Fe2GeO4 | measured | bulk modulus 196 GPa
Cu | measured | bulk modulus 125 GPa
InP (4-coordinated) | measured | bulk modulus 76 GPa
HgBa2CuO4 (Hg-1201, optimally doped) | measured | bulk modulus 69 GPa